Computed values

## AuAgCl6 [R-3], -1% biaxial strain in the (0001) plane
CHGNet 0.3.0 (machine-learned potential) results
lowest q = 0 optical phonon frequency ν_opt (minus sign if imaginary): -98.94 cm-1

## Cu2CdSiSe4 [Pmn21], +4.5% shear strain between [100] and [001]
PET-OMat-S (machine-learned potential) results
lowest q = 0 optical phonon frequency ν_opt (minus sign if imaginary): 29.49 cm-1

## trigonal MgCd7SSe7 [P3m1, #156], ε_biax = -1.5% in the (0001) plane, all other strains zero
HSE06 results
lowest q = 0 optical phonon frequency ν_opt (minus sign if imaginary): 17.51 cm-1

## tetragonal intermetallic Al4Pb [I4/m, #87]
PBEsol results
lowest q = 0 optical phonon frequency ν_opt (minus sign if imaginary): 94.40 cm-1